| compound | space group | method | remark | net moment [μB/formula unit] |
|---|---|---|---|---|
| Mn$_3$Co$_4$Ga | I4/mmm | r2SCAN | - | 12.2 |
| Mg$_5$In$_2$Ga | I4/mcm | LDA | - | 0.00 |
| Ba$_2$SrMn$_2$O$_8$ | R$\bar{3}$m | MGGAC | another spin order may be lower | 3.99 |
| IrCo$_2$AlGa$_2$ | I4mm | LDA | - | 0.19 |
| HoCdMnScO$_6$ | Pm | r²SCAN+U | 4f moments left out; the magnetic order is undecided | 0.00 |
| CuAs2O4 | P42/mbc | HSEsol | - | 1.00 |
| Sc$_2$IrPt | Fm$\bar{3}$m | r2SCAN | - | 0.00 |
| RbCrGeSe$_2$S$_2$ | R3 | r2SCAN | the magnetic order is undecided | 3.00 |
| Mn$_5$ZnGa$_4$ | P4/mmm | r2SCAN | the magnetic order is undecided | 3.44 |
| AgHg2TaF6 | P-31m | r²SCAN+rVV10 | - | 0.00 |
| KBeAs | P4/nmm | r²SCAN+rVV10 | - | 0.00 |
| LiMgMn$_3$N$_3$ | P2$_1$/m | r2SCAN | - | 0.00 |
| Sc6SbSe4 | Cmcm | r²SCAN+rVV10 | - | 0.46 |
| FeNi2Au | Cmcm | r2SCAN | the magnetic order is undecided | 4.47 |
| Ca$_3$La$_6$BiP$_2$S$_6$ | R$\bar{3}$ | r2SCAN | - | 0.00 |
| Zr2Co2Pd | P4/mbm | r2SCAN | - | 0.00 |
| MgBeSe$_2$ | Pna2$_1$ | r²SCANh | - | 0.00 |
| Ti5Tl3 | Cmmm | mTASK | another spin order may be lower | 8.50 |
| KBiS$_2$ | R$\bar{3}$m | r2SCAN | - | 0.00 |
| Gd$_7$Y$_3$Pd$_6$ | P$\bar{6}$2m | r2SCAN | - | 0.00 |
| SrCuGaP$_2$ | P2$_1$/c | r2SCAN | - | 0.00 |
| Y$_3$Bi$_2$O | P4/nmm | r2SCAN | - | 0.00 |
| O3-LiCoO₂ | - | r2SCAN | - | 0.00 |
| Sn$_2$VMo$_2$S$_{10}$ | P$\bar{3}$m1 | rVV10 | another spin order may be lower | 1.08 |